Calculated properties

At the DFT (r2SCAN) level, MgMnPd2 (Pmma) shows a spin polarisation of the current along its most favourable direction of 19 %, a maximal altermagnetic spin-splitting energy of 1.06 eV, an average altermagnetic (AM) splitting of opposite-spin bands of 0.137 eV and an E(lowest non-altermagnetic order) − E(lowest altermagnetic order) of 19.4 meV per magnetic atom.